Calculated properties

With r²SCAN, we obtain for Ru2MnSn in Fm-3m (remark: not the ground state) a total magnetic moment of 3.19 μB per formula unit.

With GGA-PBEsol, we obtain for Zn₃Fe₂Mn in Cmmm, orthorhombic (remark: another spin order may be lower) a total magnetic moment of 7.11 μB per formula unit.

With HSE06+D3, we obtain for AlInAuCuTe₄ in I4̄, tetragonal a net magnetic moment of 0.00 μB per formula unit.

Calculations on Li2PtF6 in P42/mnm with r2SCAN+rVV10 yield a net moment of 0.00 μB/formula unit.

Calculations on SrTlF₄ in P4/mmm, tetragonal with GGA-PBE yield a total magnetic moment of 0.00 μB/formula unit.

With r²SCAN, we obtain for InCuTeS in Cc, monoclinic a magnetic moment of 0.00 μB/formula unit.

With AM05, we obtain for In₂AuNi₅ in I4/mmm, tetragonal a total spin moment of 0.30 μB/formula unit.

With r²SCAN, we obtain for NpGdO₅ in C2/c, monoclinic a total spin moment per formula unit of 0.00 μB.

Calculations on half-Heusler BiPtCe with r²SCAN (remark: other calculations of this phase find no net moment) yield a total spin moment of 1.00 μB/formula unit.

With GGA-PBEsol, we obtain for Fe4CoSn4 in I4/m (remark: other calculations of this phase find no net moment) a net moment of 9.20 μB/formula unit.

Calculations on Ag₅Ca₂ in Ibam, orthorhombic with r²SCAN yield a magnetic moment of 0.00 μB/formula unit.

With r²SCAN, we obtain for CuCs₃F₇ in P4/mbm, tetragonal a magnetic moment per formula unit of 0.13 μB.

Calculations on TiMgInCl₆ in P312, trigonal with PBEsol0 (remark: another spin order may be lower) yield a total spin moment per formula unit of 1.00 μB.

With r²SCAN, we obtain for AgLuLi₂ in F4̄3m, cubic a magnetic moment of 0.00 μB per formula unit.

Calculations on galenobismutite (Bi₂PbS₄) with HSEsol yield a total magnetic moment per formula unit of 0.00 μB.

Calculations on Fe5GaSi2 in I4/mmm with LDA (remark: another spin order may be lower) yield a total magnetic moment per formula unit of 2.78 μB.

With HSEsol, we obtain for Sn₂Pd₂Nd in I4/mmm, tetragonal (remark: doubtful: the run may have ended in a false, metastable or unconverged electronic or spin state; another spin order may be lower) a magnetic moment per formula unit of 3.75 μB.

With BLYP, we obtain for Cd₂Ni₃Co₃N₂ in Pmmm, orthorhombic (remark: another spin order may be lower) a magnetic moment of 3.18 μB/formula unit.

Calculations on C15 LuRh2 in Fd-3m with revPBE+D3 yield a magnetic moment of 0.00 μB/formula unit.

Calculations on AgCa in Cmcm, orthorhombic with r²SCAN yield a total magnetic moment per formula unit of 0.00 μB.

With r²SCAN, we obtain for Cu₇Se₄ in I4₁, tetragonal a total spin moment of 0.00 μB per formula unit.

Calculations on SnAl₃CdAs₅ in P2₁, monoclinic with r2SCAN+rVV10 yield a total magnetic moment of 0.00 μB per formula unit.

Calculations on A15 SnV₃ in Pm3̄n, cubic with GGA-PBE yield a magnetic moment per formula unit of 0.00 μB.

With r²SCAN, we obtain for Mg₆CBi₂ in Fm3̄m, cubic a net magnetic moment of 0.00 μB per formula unit.

With HSE06+D3, we obtain for HgLi₂SiTe₄ in I4̄2m, tetragonal a net moment of 0.00 μB/formula unit.

Calculations on OsCdPb₂O₆ in P2₁/c, monoclinic with r²SCAN yield a magnetic moment per formula unit of 2.0 μB.

Calculations on AuLaO₃ in C2/m, monoclinic with r²SCAN yield a total spin moment of 0.00 μB/formula unit.

With HSE, we obtain for Be₂PN₃ in Cmc2₁, orthorhombic a total magnetic moment of 0.00 μB per formula unit.

With r²SCAN, we obtain for Mg6TiAlB4 in P-6m2 a net magnetic moment of 0.00 μB per formula unit.

With r2SCAN+rVV10, we obtain for Hg5Ga2Br8 in P-1 a net moment of 0.00 μB/formula unit.

With r2SCAN+rVV10, we obtain for AlLi₃S₃ in P2₁, monoclinic a total spin moment of 0.00 μB per formula unit.

With r2SCAN+U, we obtain for AlFeBi₂O₆ in Pc, monoclinic a magnetic moment of 0.00 μB per formula unit.